First-principles data

compound; space group; theory; result
In2NbCl6; P2_1/c; r²SCAN+rVV10; "electrons per atom (filled shells, In 5s) 1.9; band centre from the valence band top (filled shells, In 5s) -3.00 eV; electrons per atom (filled shells, In 5p) 0.7; electrons per atom (filled shells, Nb 4d) 3.5; electrons per atom (filled shells, Cl 3p) 5.3; band centre from the valence band top (filled shells, Cl 3p) -4.01 eV"
Cs6AuBr3F2; C2/m; r²SCAN+rVV10; "electrons per atom (filled shells, F 2p) 5.9; band centre from the valence band top (filled shells, F 2p) -2.34 eV"
BaCaPd; P2_1/m; r2SCAN; "electrons per atom (filled shells, Ba 5p) 6.0; band centre from the Fermi level (filled shells, Ba 5p) -14.31 eV; electrons per atom (filled shells, Pd 4d) 9.7; band centre from the Fermi level (filled shells, Pd 4d) -2.79 eV"
CaPdScO4; C2/c; r2SCAN; "electrons per atom (filled shells, Pd 4d) 8.2; band centre from the valence band top (filled shells, Pd 4d) -3.24 eV; electrons per atom (filled shells, Sc 3d) 1.2; band centre from the valence band top (filled shells, Sc 3d) -3.53 eV; electrons per atom (filled shells, O 2p) 5.0; band centre from the valence band top (filled shells, O 2p) -3.08 eV"
Zr6CoRh5; Immm; r2SCAN; "electrons per atom (filled shells, Zr 4d) 2.9; band centre from the Fermi level (filled shells, Zr 4d) -2.89 eV; electrons per atom (filled shells, Co 3d) 7.7; band centre from the Fermi level (filled shells, Co 3d) -2.57 eV; electrons per atom (filled shells, Rh 4d) 8.3; band centre from the Fermi level (filled shells, Rh 4d) -3.27 eV"
CsAuI4; C2/c; r²SCAN+rVV10; "electrons per atom (filled shells, Cs 5p) 6.0; band centre from the valence band top (filled shells, Cs 5p) -7.24 eV; electrons per atom (filled shells, Au 5d) 9.5; band centre from the valence band top (filled shells, Au 5d) -4.08 eV; electrons per atom (filled shells, I 5p) 5.3; band centre from the valence band top (filled shells, I 5p) -1.41 eV"
BaGd2O4; Fd-3m; r2SCAN; "electrons per atom (filled shells, Ba 5p) 5.9; band centre from the valence band top (filled shells, Ba 5p) -10.62 eV; electrons per atom (filled shells, Gd 5d) 1.2; band centre from the valence band top (filled shells, Gd 5d) -2.11 eV; electrons per atom (filled shells, Gd 4f) 7.1; band centre from the valence band top (filled shells, Gd 4f) -2.25 eV"
SrCa2Fe6As6; C2/m; r2SCAN; "electrons per atom (filled shells, Fe 3d) 6.7; band centre from the Fermi level (filled shells, Fe 3d) -3.01 eV; electrons per atom (filled shells, As 4s) 1.7; band centre from the Fermi level (filled shells, As 4s) -11.66 eV; electrons per atom (filled shells, As 4p) 4.3; band centre from the Fermi level (filled shells, As 4p) -3.66 eV"
TiNbSnC; P-3m1; r2SCAN; "electrons per atom (filled shells, Ti 3d) 2.8; band centre from the Fermi level (filled shells, Ti 3d) -2.58 eV; electrons per atom (filled shells, Nb 4d) 4.2; band centre from the Fermi level (filled shells, Nb 4d) -3.31 eV; electrons per atom (filled shells, Sn 5s) 1.4; band centre from the Fermi level (filled shells, Sn 5s) -7.93 eV"
Ba3(PSe4)(PO4); P-1; r2SCAN; "electrons per atom (filled shells, Se 4p) 4.7; band centre from the valence band top (filled shells, Se 4p) -1.85 eV"
Ca2Pt4InGe3; P-4m2; r2SCAN; "electrons per atom (filled shells, Ge 4s) 1.5; band centre from the Fermi level (filled shells, Ge 4s) -9.22 eV; electrons per atom (filled shells, Ge 4p) 3.0; band centre from the Fermi level (filled shells, Ge 4p) -3.90 eV"
Rb(H2SO4)(HSO4); P2_1/c; r2SCAN; "electrons per atom (filled shells, Rb 4p) 6.0; band centre from the valence band top (filled shells, Rb 4p) -7.78 eV; electrons per atom (filled shells, H 1s) 0.4; band centre from the valence band top (filled shells, H 1s) -8.14 eV; electrons per atom (filled shells, S 3p) 1.3; band centre from the valence band top (filled shells, S 3p) -6.17 eV"
CuAu3Zn2; Cmmm; r2SCAN; "electrons per atom (filled shells, Cu 3d) 9.8; band centre from the Fermi level (filled shells, Cu 3d) -2.56 eV; electrons per atom (filled shells, Au 5d) 9.8; band centre from the Fermi level (filled shells, Au 5d) -5.03 eV; electrons per atom (filled shells, Zn 3d) 10; band centre from the Fermi level (filled shells, Zn 3d) -7.87 eV"
MgVP4O12; C2/c; r²SCAN+U; "electrons per atom (filled shells, V 3d) 3.5; band centre from the valence band top (filled shells, V 3d) -0.92 eV; electrons per atom (filled shells, P 3p) 0.9; band centre from the valence band top (filled shells, P 3p) -8.32 eV; electrons per atom (filled shells, O 2p) 4.8; band centre from the valence band top (filled shells, O 2p) -6.21 eV"
CaFeRuSi2; I-4m2; r2SCAN; "electrons per atom (filled shells, Fe 3d) 6.8; band centre from the Fermi level (filled shells, Fe 3d) -2.79 eV; electrons per atom (filled shells, Ru 4d) 7.6; band centre from the Fermi level (filled shells, Ru 4d) -2.79 eV; electrons per atom (filled shells, Si 3p) 3.2; band centre from the Fermi level (filled shells, Si 3p) -3.43 eV"
Fe3SnGe; R-3m; r2SCAN; "electrons per atom (filled shells, Fe 3d) 6.8; band centre from the Fermi level (filled shells, Fe 3d) -2.72 eV; electrons per atom (filled shells, Sn 5s) 1.4; band centre from the Fermi level (filled shells, Sn 5s) -8.06 eV; electrons per atom (filled shells, Sn 5p) 2.9; band centre from the Fermi level (filled shells, Sn 5p) -3.76 eV"